Calculated properties

formula; space group; method; c-axis hole effective mass [m_0]; hole eff. mass (b direction) [m_0]; a-axis hole effective mass [m_0]
InPuO4; Cmmm; r²SCAN; 1.1; 3.2; 3.3